DFT results

[the study of a defect (r²SCAN, against HSE06's band edges)] BaSrZr2O6 (Pmn21), O vacancy (VO): oxygen vacancy formation energy (oxygen-poor limit, EF at midgap) = -1.96 eV